orthorhombic RbBaCrF$_{6}$ (space group Imma) / r²SCAN+U / Cr magnetic moment: 2.39 μ_B
tetragonal ZnGeP$_{2}$(110)/tetragonal ZnGeAs$_{2}$(110) interface / r²SCAN+rVV10 with dielectric-dependent hybrid r²SCAN band edges (remark: not checked against measurements) / band offset VBM(ZnGeP$_{2}$) − VBM(ZnGeAs$_{2}$): -0.48 eV / band offset CBM(ZnGeP$_{2}$) − CBM(ZnGeAs$_{2}$): 0.42 eV
orthorhombic TmPtSi (space group Pnma) / DFT (r2SCAN) / density of states at the Fermi energy: 0.38 per eV per atom
monoclinic Ca$_{8}$AuIn$_{2}$ (space group C2/m) / DFT (r2SCAN) / shear modulus G: 16.6 GPa / Young's modulus (Y): 41.6 GPa / Poisson coefficient: 0.25 / density ρ: 3.49 g/cm³ / bulk modulus: 27.8 GPa / universal anisotropic index: 0.64
Ca2AsBr (space group R-3m) / DFT (r2SCAN) / density ρ: 3.45 g/cm³ / E$_{hull}$ (compound itself excluded from the hull): 8 meV atom⁻¹ / E$_{coh}$ per atom: 3.89 eV atom⁻¹
film of tetragonal Ba$_{2}$PbO$_{4}$(001) on cubic BaSnO$_{3}$(110), lattice match 2 / r²SCAN+rVV10 / ideal work of separation (W$_{sep}$): 0.705 J m-2 / minimum interfacial distance: 2.60 Å / interface dipole potential: -1.33 eV
triclinic BaTmCo$_{4}$O$_{7}$ (space group P1) / r²SCAN+U (remark: 4f levels left out) / formation energy relative to the convex hull: 3 meV atom⁻¹ / density ρ: 6.23 g/cm³ / net non-4f magnetic moment: 0.00 μB per formula unit
rhombohedral Pt$_{2}$Se$_{3}$ (space group R$\bar{3}$m) / TM / average DOS within approximately ±0.2 eV of the Fermi level: 0.507 states/eV per atom